Simulation summary

Q: What does r2SCAN+rVV10 with HSE06 band edges give for Sb-site C (C_Sb) in BiAl2Sb in I-42d, #122 (at the chemical potential limit most favorable to the defect)?
A: The formation energy (E_F = E_g/2) is 1.55 eV.

Task: estimate the r2SCAN with HSE06 band edges result for a Zn interstitial defect (Zn_i) in ceria (CeO2) in Fm-3m, #225 (at the chemical potential limit most favorable to the defect) (remark: further charges may be stable).
Answer: formation energy (E_F = E_g/2) 0.59 eV

Task: estimate the r2SCAN with HSE06 band edges result for Al at a substitutional site (Al_Ge) in Ge (germanium) (at the chemical potential limit most favorable to the defect).
Answer: formation energy (E_F = E_g/2) -0.05 eV

Task: estimate the r2SCAN with HSE06 band edges result for S-site F (F_S) in Ga2Cu2TeS3 in C2, #5 (growth environment most conducive to this defect, lattice site 4c (0.25, 0.28, 0.75)).
Answer: formation energy (E_F = E_g/2) 1.38 eV